Simulation summary

At the DFT-LDA level, Co2Ga3 (No. 164) shows an energy of formation of -0.36 eV/atom.

According to r2SCAN meta-GGA, AlBaFSi (No. 129) has an energy of formation of -1.81 eV/atom.

At the DFT (PBEsol) level, Al3Eu3Ge2SiZn6 (No. 5) shows an energy of formation of -0.45 eV/atom.

At the BEEF-vdW level, Ge2Sb2TiZr (No. 99) shows an energy of formation of -0.46 eV/atom.